cubic TiC (100) grown on trigonal CaCd2P2 (0001) by r2SCAN+rVV10 → minimum distance across the interface d_min 2.41 angstrom, interface dipole potential step ΔV 0.42 eV